Calculated properties

ZB InP by GGA-PBEsol → hole mass (harmonic mean over directions) 0.112 m_e; vs experiment: hole mass = 0.4 m_e (averaged)